DFT results

alpha-strontium phosphate [R-3m]; r2SCAN; α$_{e}$ 3.44; polaron binding energy E$_{pol}$ (electron) 159 meV; electron polaron mass 0.98 m0; Fröhlich α (holes) 8.59; average ħω_LO 44 meV
MgGeS$_{3}$O$_{12}$ [R3c]; r2SCAN; α$_{e}$ 2.40; polaron binding energy E$_{pol}$ (electron) 175 meV; electron polaron mass 0.74 m0; Fröhlich α (holes) 9.97; average ħω_LO 70 meV
In$_{2}$Zn$_{3}$Te$_{6}$ [R3]; r2SCAN+rVV10 and r2SCAN; α$_{e}$ 0.316; polaron binding energy E$_{pol}$ (electron) 6.4 meV; electron polaron mass 0.15 m0; Fröhlich α (holes) 0.668; hole polaron binding energy 14 meV; polaron-renormalised hole mass 1.2 m0
La$_{4}$Ba$_{3}$O$_{9}$ [R3]; r2SCAN; α$_{e}$ 3.05; polaron binding energy E$_{pol}$ (electron) 159 meV; electron polaron mass 1.3 m0; average ħω_LO 50 meV
Ge4Se3S [P-1]; r2SCAN+rVV10 and r2SCAN; α$_{e}$ 0.433; polaron binding energy E$_{pol}$ (electron) 12 meV; electron polaron mass 0.31 m0; Fröhlich α (holes) 0.707; hole polaron binding energy 20 meV; polaron-renormalised hole mass 1.2 m0
La2GeI2 [P-3m1]; r2SCAN+rVV10 and r2SCAN; α$_{e}$ 0.974; polaron binding energy E$_{pol}$ (electron) 20 meV; electron polaron mass 0.46 m0; average ħω_LO 20 meV
In2Se2S [C2/m]; r2SCAN+rVV10 and r2SCAN; α$_{e}$ 0.547; polaron binding energy E$_{pol}$ (electron) 15 meV; electron polaron mass 0.17 m0; Fröhlich α (holes) 1.41; hole polaron binding energy 40 meV; polaron-renormalised hole mass 1.1 m0
Mg$_{2}$PO$_{4}$Cl [Pna2$_{1}$]; r2SCAN; α$_{e}$ 2.36; polaron binding energy E$_{pol}$ (electron) 151 meV; electron polaron mass 0.69 m0; average ħω_LO 62 meV
ThNaKF$_{6}$ [P-3]; r2SCAN; α$_{e}$ 17.3; Fröhlich α (holes) 20.9; average ħω_LO 48 meV